Sr5Ge2Si (I4/mcm) | r²SCAN | shear modulus 22.9 GPa | Young's modulus 55.7 GPa | Poisson ratio 0.22 | density 3.88 g/cm³ | hydrostatic bulk modulus 32.8 GPa | universal anisotropy index 0.31
tetragonal NbAuAl2 (P4/mmm) | r²SCAN | bulk modulus 155 GPa
monoclinic TiNbO4 (Cm) | r²SCAN | net moment 0.0 μB/atom
trigonal MgMnF6 (P312) | DD-RSH-CAM | calculated band gap 8.4 eV
P6/mmm YCu5(10-10) on P-3m1 ZrTe2(0001) | r2SCAN+rVV10 | work of separation 1.49 J/m² | shortest distance across 2.59 Å | contact potential -1.58 eV
orthorhombic Ga2N (P222_1) | r²SCAN | volume 14 Å³/atom
Be2C (111)/BP (111)B | r2SCAN+rVV10 with HSE06 band edges | valence offset (film less substrate) 0.186 eV | conduction offset (film less substrate) 0.145 eV
orthorhombic GdMoB4 (Pbam) | r²SCAN | field gradient Vzz (Gd) -7.70 ×10²¹ V/m² | field gradient's asymmetry (Gd) 0.53 | quadrupole coupling size (Gd) 237 MHz | highest NQR line (Gd) 124 MHz | field gradient Vzz (Mo) -2.62 ×10²¹ V/m² | field gradient's asymmetry (Mo) 0.39
orthorhombic PdTe (palladium monotelluride) (Cmcm) | GGA-PBEsol | calculated band gap 0.0 eV; vs expt.: PdTe (NiAs type, P63/mmc): band gap = 0 eV (a metal, no gap)
Hf6PtSb2 (P-62m) | r²SCAN | absorption of a small sphere in water (400 to 700 nm) 14 μm²/μm³ | absorption of a small sphere in water (700 to 1350 nm) 4.2 μm²/μm³
rhombohedral Mg4Rh2AuCu (R-3m), Sn on the Mg site (14-fold site), substitution level 1/16 | HSE | density of states within about 0.4 eV of the Fermi level 0.331 states/eV per atom
monoclinic BiIn3S4 (Cc) | r2SCAN and r2SCAN+rVV10 (remark: signs depend on the cell's orientation) | Pockels coefficient (r51) -4.08 pm/V | Pockels coefficient (r42) -1.67 pm/V | Pockels coefficient (r53) 1.32 pm/V | Pockels coefficient (r31) 0.55 pm/V
cubic AgCr2S4 (Fd-3m) | r²SCAN | largest atomic moment 2.72 μB | magnetisation 0.46 T | size of the spin polarisation at Fermi level 61 % | lead of parallel spins over the best other order 45 meV per magnetic atom
Hf2Ti2O (P-3m1), on the lattice of Hf2Zr2O | DFT-LDA | calculated band gap 0.0 eV
Ti2O (0001)/Zn3P2 (101) interface | r2SCAN+rVV10 (remark: this method failed a lab check: work of separation) | work of separation 2.96 J/m²
MnNb4S8 (P63/mmc) | r²SCAN | absorption of a small sphere in water (400 to 700 nm) 6.9 μm²/μm³ | absorption of a small sphere in water (700 to 1350 nm) 2.9 μm²/μm³
rhombohedral NaFeO3 (R-3) | r²SCAN | shear modulus 50 GPa | Young's modulus 128 GPa
tetragonal VRhPtZn (P4mm) | r²SCAN | largest spin moment within a sphere 1.05 μB
tetragonal La2Pt3AgAs4 (P-4m2) | r²SCAN | interband ε2 (0.5 eV) 41 | interband ε2 (0.75 eV) 35 | interband ε2 (1 eV) 30 | interband ε2 (1.25 eV) 21 | interband ε2 (1.5 eV) 17 | interband ε2 (2 eV) 14
cubic YbPo (Fm-3m), (111) facet, terminated by half a plane of Yb, with Po beneath | r2SCAN+rVV10 | work function 2.5 eV
rhombohedral CdS (cadmium sulfide) (R3m), T = 300 K | r2SCAN+rVV10 | lattice thermal conductivity (a) 9.8 W/(m K) | lattice thermal conductivity (b) 9.8 W/(m K) | lattice thermal conductivity (c) 9.4 W/(m K); vs expt.: CdS (greenockite, P63mc): thermal conductivity = 14 W/(m K) (in the basal plane), thermal conductivity = 16 W/(m K) (along c)
hexagonal BaSi2 (barium disilicide) (P6/mmm) | PBEsol+U | lowest optical phonon at the zone centre (negative if imaginary) -82.55 cm⁻¹
Ba2MnCl6 (P21/c) | r2SCAN+U+rVV10 | energy above hull 4 meV/atom | density 3.62 g/cm³
tetragonal Ni2CuAuN (P4/mmm) | r²SCAN | plasma frequency 3.62 eV | rms Fermi velocity 3.28 ×10⁵ m/s | resistivity times mean free path 14.0 ×10⁻¹⁶ Ω m² | lowest plasma frequency 2.48 eV | highest plasma frequency 4.07 eV | resistivity times mean free path along best axis 11.5 ×10⁻¹⁶ Ω m²
CrAl3 (C2/m) | r²SCAN | energy of formation -0.1 eV/atom; vs expt.: CrAl3 (phase not stated): formation enthalpy = -12 kcal/mol (298 K)
hexagonal Sc6GaSn2 (P-62m) | r²SCAN | interband ε2 (0.5 eV) 29 | interband ε2 (0.75 eV) 17 | interband ε2 (1 eV) 12 | interband ε2 (1.25 eV) 14 | interband ε2 (1.5 eV) 24 | interband ε2 (2 eV) 21
interface between amorphous B0.7Dy0.3O1.5 and 4H-SiC | r²SCAN (remark: a learned potential made the glass) | insulator density 4.160 g/cm³ | insulator's optical permittivity 2.632
hexagonal Sc2Ni3Zn (P6_3/mmc) | r²SCAN | permittivity at 633 nm (ε1) -13 | permittivity at 633 nm (ε2) 26
monoclinic Ba2SnTe3 (C2/c) | PET-OMAD-S (machine-learned potential) | energy of formation -1.2 eV/atom
alpha-terbium disilicate | r²SCAN | mean Bader basin volume (Tb) 13.6 Å³ | mean Bader basin volume (Si) 2.8 Å³ | mean Bader basin volume (O) 14.2 Å³
chalcopyrite copper gallium telluride, temperature: 300 | HSE | lattice thermal conductivity along c at 300 K by the Boltzmann equation in HSE06 10.26 W/(m K); vs expt.: thermal conductivity = 0.064 W/(cm K) (chalcopyrite)
HfTa3Ti6Ir2 (R3m) | GGA-PBEsol | energy of formation -0.4 eV/atom